Simulation summary

Formula, Symmetry, Functional, Imaginary refractive index k of the film at 248 nm, 248 nm refractive index (RI) of the film
monoclinic MgIn₂Te₂Se₂, C2, "r2SCAN+rVV10 with the gap of HSE06, with independent particles", 1.62, 2.95